Simulation summary

Within r²SCAN, tetragonal MgTiNi₂Bi₂ (space group I-42d) is found to have a total (electronic + ionic) dielectric constant of 32.7.
Within r2SCAN+U, with HSE06's ε∞, gamma-lithium iron dioxide is found to have a total (electronic + ionic) dielectric constant of 28.2.
Within r²SCAN, Ruddlesden–Popper NaNdTiO₄ (space group P4/nmm) is found to have a total (electronic + ionic) dielectric constant of 22.9.
Within GGA-PBEsol, monoclinic GaSc₂AlN₄ (space group Cm) is found to have a total (electronic + ionic) dielectric constant of 50.8.
Within GGA-PBEsol, tetragonal In₂B₃N₅ (space group I-4m2) (remark: doubtful: two programs disagree under PBEsol) is found to have a total (electronic + ionic) dielectric constant of 18.8.
tetragonal Y₂Cr₂O₇ (space group I4₁/a) was studied in r2SCAN+U and HSE06, where its total (electronic + ionic) dielectric constant equals 43.3.
In the lab, TiS2 (P-3m1) shows a static permittivity of 80.1 (in the basal plane, lattice plus electronic part, without free carriers, infrared reflectivity). Within r2SCAN and r2SCAN+rVV10, TiS2 (space group R-3m) is found to have a total (electronic + ionic) dielectric constant of 86.0.
tetragonal CsLiZnSe₂ (space group I-4m2) (in the CsLiZnS₂ lattice) was studied in r2SCAN+D3(BJ), where its total (electronic + ionic) dielectric constant equals 7.8.
rhombohedral NiZrF₆ (space group R-3) was studied in r2SCAN+U and HSE06, where its total (electronic + ionic) dielectric constant equals 5.7.
Within r²SCAN, Sr7H12Br2 (space group P-6) is found to have a total (electronic + ionic) dielectric constant of 9.5.
rhombohedral BeMg₃S₂Te₂ (space group R3m) was studied in GGA-PBEsol, where its total (electronic + ionic) dielectric constant equals 8.0.
monoclinic Sr₂VO₄ (space group P2₁/c) was studied in r2SCAN+U and HSE06, where its total (electronic + ionic) dielectric constant equals 14.5.
Within r²SCAN, SrCa3S4 (space group P4/mmm) (-0.75% uniaxial strain along [110]) is found to have a total (electronic + ionic) dielectric constant of 11.3.
rhombohedral calcium hafnium oxide (space group R-3) was studied in r²SCAN, where its total (electronic + ionic) dielectric constant equals 13.0.